GGA-PBE gives InGaSb2 (space group P3m1) a unit cell volume of 133.0 Å³ and a number of formula units Z of 1.

LDA gives SnNi4Zr (space group F-43m) a unit-cell volume (Z = 4) of 309.5 Å³.

GGA-PBEsol gives Bi3Sn4Cs (space group P4/mmm) a unit cell volume (8 atoms) of 289.6 Å³ and a volume per atom of 36.20 Å³.

GGA-PBEsol gives PbAl5Ni6 (space group Cmmm) a volume of the unit cell of 302.7 Å³ and a number of formula units Z of 2.

r²SCAN predicts that ZnScO (space group P-3) has a unit-cell volume of 995.0 Å³, a number of atoms in the cell of 72 and a volume per atom of 13.82 Å³.

r2SCAN+rVV10 gives RhV4 (space group C2/m) a cell volume V of 131.2 Å³ and a number of formula units Z of 2.

HSE gives Sn2TiSc3N2 (space group P3m1) a volume of the conventional unit cell of 128.5 Å³ and a number of formula units Z of 1.

GGA-PBE predicts that ordered Ga0.5Al0.5As0.5Sb0.5 (space group P3m1) has a unit cell volume of 106.7 Å³ and a number of atoms in the cell of 4.

r²SCAN gives Ga3Tl2P3S3 (space group Pm) a unit cell volume of 260.7 Å³ and a number of atoms in the cell of 11.

r2SCAN+rVV10 predicts that Ni2Sb2Se5 (space group P-3m1) has a volume of the conventional unit cell of 197.6 Å³, a number of atoms in the cell of 9 and a volume per atom of 21.96 Å³.

r²SCAN predicts that InZn2N (space group P1) has a unit cell volume of 1223 Å³ and a number of atoms in the cell of 80.

GGA-PBEsol gives Pt3Ir3Mo2 (space group Pm) a conventional cell volume (8 atoms) of 116.8 Å³ and a volume per atom of 14.61 Å³.

r²SCAN predicts that Pb11Cs12GeBr24Cl12 (space group P1) has a cell volume V of 2243 Å³ and a number of formula units Z of 1.

r2SCAN+rVV10 predicts that fct iron platinum has a unit cell volume (2 atoms) of 27.50 Å³.

PBE+rVV10L gives Zr2SiAs (space group Pmn21) a unit cell volume (Z = 2) of 147.0 Å³.

GGA-PBEsol predicts that Pt5Ru (space group Cmmm) has a unit-cell volume of 176.9 Å³ and a number of formula units Z of 2.